Simulation summary

| Formula | Space group | Functional | Result |
|---|---|---|---|
| MgGa2SiN4 | Pmn21 | hybrid DFT (HSE06) | conventional cell volume (Z = 2) 175.4 Å³ |
| Si₃CGe₂ | Cm | PET-OMat-S (machine-learned potential) | unit cell volume 417.8 Å³; number of formula units Z 4 |